Simulation summary

Crystal & Symmetry & Functional & Result \\
\hline
tetragonal Cs$_2$TeI$_4$Cl$_2$ & I4/mmm, No. 139 & r²SCAN & unit cell volume (18 atoms) 769.5 Å³; volume per atom 42.75 Å³ \\
monoclinic Mo$_3$S$_4$SeTe & Cm, No. 8 & LDA & unit cell volume 338.7 Å³; number of formula units Z 2 \\
Ni2VP3 & Pmc21 & MACE-MPA-0 (machine-learned potential) & unit cell volume (Z = 2) 144.4 Å³; volume per atom 12.04 Å³ \\
Li3Ba2CdBi4 & P-4m2 & r²SCAN+rVV10 & unit cell volume (Z = 1) 285.0 Å³; volume per atom 28.50 Å³ \\
cubic Sr$_2$PrSbO$_6$ & Fm$\bar{3}$m, No. 225 & PBEsol & unit cell volume (Z = 4) 605.6 Å³ \\
monoclinic SbSeCl & C2/m, No. 12 & r²SCAN+D3(BJ) & unit cell volume 338.1 Å³; number of formula units Z 4; volume per atom 28.17 Å³ \\
YZr4Bi & Cmcm & r²SCAN & unit cell volume 604.8 Å³; number of atoms in the cell 24 \\
hexagonal AgVS$_2$ & P6$_3$/mmc, No. 194 & rMS-RPBEl & unit cell volume 139.0 Å³; number of atoms in the cell 8 \\
Ta2WTi & Fm-3m & vdW-DF-cx & unit cell volume (16 atoms) 269.3 Å³; volume per atom 16.83 Å³ \\
Li3Au & Fm-3m & PET-MAD-S 1.6 (machine-learned potential) & unit cell volume 245.1 Å³; number of atoms in the cell 16 \\
orthorhombic SrPtS$_2$O & Cmcm, No. 63 & PBEsol & unit cell volume (20 atoms) 382.7 Å³ \\
orthorhombic Nb$_2$O$_5$ & Pnma, No. 62 & r²SCAN & unit cell volume (Z = 4) 391.2 Å³; volume per atom 13.97 Å³ \\